Simulation summary

YScO3 (space group P63/mmc)
functional: r2SCAN+SOC
magnitude of the valence-band spin splitting: 0.00 meV
spin-splitting parameter α of the valence band: 0.00 eV Å
spin-splitting energy ΔE (CB): 0.00 meV
conduction band spin splitting parameter αc: 0.00 eV Å

BaAg2F8 (space group I-4, tetragonal)
functional: r2SCAN+SOC
magnitude of the valence-band spin splitting: 31 meV
spin-splitting parameter α of the valence band: 0.12 eV Å
spin-splitting energy ΔE (CB): 3 meV

TlPaTeO6 (space group P-31c)
functional: r2SCAN+SOC
magnitude of the valence-band spin splitting: 0.00 meV
spin-splitting parameter α of the valence band: 0.00 eV Å
spin-splitting energy ΔE (CB): 0.00 meV
conduction band spin splitting parameter αc: 0.00 eV Å

K2MoO3(SeO3) (space group P21/c, monoclinic)
functional: r2SCAN+SOC
magnitude of the valence-band spin splitting: 0.00 meV
spin-splitting parameter α of the valence band: 0.00 eV Å
spin-splitting energy ΔE (CB): 0.00 meV
conduction band spin splitting parameter αc: 0.00 eV Å

KTlBe2F8 (space group C2/m, monoclinic)
functional: r2SCAN+SOC
magnitude of the valence-band spin splitting: 0.00 meV
spin-splitting parameter α of the valence band: 0.00 eV Å
spin-splitting energy ΔE (CB): 0.00 meV
conduction band spin splitting parameter αc: 0.00 eV Å

C3H5N3S (space group P21/c, monoclinic)
functional: r2SCAN+SOC
magnitude of the valence-band spin splitting: 0.00 meV
spin-splitting parameter α of the valence band: 0.00 eV Å
spin-splitting energy ΔE (CB): 0.00 meV
conduction band spin splitting parameter αc: 0.00 eV Å

LaSeF (space group Pnma, orthorhombic)
functional: r2SCAN+SOC
magnitude of the valence-band spin splitting: 0.00 meV
spin-splitting parameter α of the valence band: 0.00 eV Å
spin-splitting energy ΔE (CB): 0.00 meV
conduction band spin splitting parameter αc: 0.00 eV Å

KLuGeS4 (space group P21, monoclinic)
functional: r2SCAN+SOC
magnitude of the valence-band spin splitting: 3 meV
spin-splitting parameter α of the valence band: 0.05 eV Å
spin-splitting energy ΔE (CB): 0.00 meV

Li2BaTiSe4 (space group I-42m, tetragonal)
functional: r2SCAN+SOC
magnitude of the valence-band spin splitting: 12 meV
spin-splitting parameter α of the valence band: 0.23 eV Å
spin-splitting energy ΔE (CB): 2 meV

RbMg4Bi2As (space group P4/mmm, tetragonal)
functional: r2SCAN+SOC
magnitude of the valence-band spin splitting: 0.00 meV
spin-splitting parameter α of the valence band: 0.00 eV Å
spin-splitting energy ΔE (CB): 0.00 meV
conduction band spin splitting parameter αc: 0.00 eV Å

C20H13BrO5 (space group P-1)
functional: r2SCAN+SOC
magnitude of the valence-band spin splitting: 0.00 meV
spin-splitting parameter α of the valence band: 0.00 eV Å
spin-splitting energy ΔE (CB): 0.00 meV
conduction band spin splitting parameter αc: 0.00 eV Å

GeWO4 (space group C2/c)
functional: r2SCAN+SOC
magnitude of the valence-band spin splitting: 0.00 meV
spin-splitting parameter α of the valence band: 0.00 eV Å
spin-splitting energy ΔE (CB): 0.00 meV
conduction band spin splitting parameter αc: 0.00 eV Å

Bi2Mo3O12 (space group C2/c)
functional: r2SCAN+SOC
magnitude of the valence-band spin splitting: 0.00 meV
spin-splitting parameter α of the valence band: 0.00 eV Å
spin-splitting energy ΔE (CB): 0.00 meV
conduction band spin splitting parameter αc: 0.00 eV Å

Rb8H3Cl4F (space group R-3m, rhombohedral)
functional: r2SCAN+SOC
magnitude of the valence-band spin splitting: 0.00 meV
spin-splitting parameter α of the valence band: 0.00 eV Å
spin-splitting energy ΔE (CB): 0.00 meV
conduction band spin splitting parameter αc: 0.00 eV Å

C12H8AgN3O5 (space group P-1, triclinic)
functional: r2SCAN+SOC
magnitude of the valence-band spin splitting: 0.00 meV
spin-splitting parameter α of the valence band: 0.00 eV Å
spin-splitting energy ΔE (CB): 0.00 meV
conduction band spin splitting parameter αc: 0.00 eV Å

Rb2PbZnO4 (space group I-4, tetragonal)
functional: r2SCAN+SOC
magnitude of the valence-band spin splitting: 0.00 meV
spin-splitting parameter α of the valence band: 0.05 eV Å
spin-splitting energy ΔE (CB): 0.00 meV